1. CuMn2(PO4)2 (P-1), at 300 K: r²SCAN+U median mean free path of heat carriers 40 nm, median v$_g$ of heat-carrying phonons 2.8 km s⁻¹, median τ of heat-carrying phonons 11 ps
2. IrLa$_2$O$_6$ (No. 14): r²SCAN cell volume per atom 14.7 A^3/atom
3. BaZnV2O7 (P21/c): r²SCAN energy above the ground-state hull 0.0 meV atom⁻¹, cohesive energy per atom 5.62 eV per atom, theoretical density 4.43 g/cc
4. Li2ScBO4 (I-4): SevenNet-0 (machine-learned potential) C44 55.59 GPa, Hill-averaged Poisson ratio 0.318, longitudinal acoustic velocity (polycrystalline average) 7.185 km s⁻¹, transverse acoustic velocity v$_T$ in polycrystalline form 3.711 km s⁻¹, Θ$_D$ (elastic) 572.7 K